With DFT-PBEsol, we obtain for CaCs<sub>2</sub>H<sub>2</sub>F<sub>2</sub> (I4/mmm) a cell volume V (14 atoms) of 307.1 Å³.
Calculations on W<sub>2</sub>GeSiO<sub>8</sub> (Cmm2) with optB86b-vdW yield a unit cell volume of 240.4 Å³ and a number of atoms in the cell of 24.
Calculations on Al<sub>2</sub>CuNi<sub>3</sub> (P-6m2) with DFT-r2SCAN yield a unit cell volume (Z = 1) of 69.32 Å³.
Calculations on TaNbP2 (Imm2) with DFT-r2SCAN yield a volume of the conventional unit cell of 127.4 Å³ and a number of formula units Z of 2.
With DFT-PBE, we obtain for FeCsSeO<sub>4</sub> (C2) a conventional cell volume of 601.7 Å³, a number of atoms in the cell of 28 and a volume per atom of 21.49 Å³.
With SevenNet-l3i5 (machine-learned potential), we obtain for Be2HgZnS4 (Cm) a unit cell volume (16 atoms) of 298.8 Å³.
With DFT-PBEsol, we obtain for Li2PtF6 (P42/mnm) a unit cell volume (Z = 2) of 197.0 Å³.
With PET-OMat-S (machine-learned potential), we obtain for ZrSnS4 (Cmmm) a volume of the unit cell (Z = 2) of 284.2 Å³.
With r²SCAN+rVV10, we obtain for AuH<sub>3</sub>SI<sub>3</sub> (Pc) a unit cell volume of 394.7 Å³, a number of formula units Z of 2 and a volume per atom of 24.67 Å³.
With MACE-MPA-0+D3(BJ) (machine-learned potential), we obtain for Sc<sub>4</sub>Sb<sub>3</sub>AsO<sub>12</sub> (R3m) a unit cell volume (hexagonal axes, Z = 3) of 893.1 Å³ and a volume per atom of 14.88 Å³.
Calculations on SnGeBi<sub>2</sub>Se<sub>5</sub> (Cm) with PET-OMAD-S (machine-learned potential) yield a unit cell volume (Z = 2) of 495.7 Å³.
Calculations on CuAu-ordered GaAlAs<sub>2</sub> with DFT-PBE yield a unit cell volume of 94.66 Å³, a number of formula units Z of 1 and a volume per atom of 23.66 Å³.
With DFT-PBE, we obtain for rocksalt strontium monoselenide (Fm-3m) a unit cell volume (Z = 4) of 250.2 Å³.
With r²SCAN+U, we obtain for VPt<sub>2</sub>O<sub>6</sub> (C2/m) a cell volume V of 1386 Å³, a number of formula units Z of 14 and a volume per atom of 11.00 Å³.
With rVV10, we obtain for α-plumbous oxide (P4/nmm) a unit cell volume of 76.94 Å³, a number of formula units Z of 2 and a volume per atom of 19.24 Å³.
Calculations on SiS<sub>2</sub> (silicon(IV) sulfide) (Fd-3m) with AM05 yield a cell volume V of 927.5 Å³ and a number of formula units Z of 8.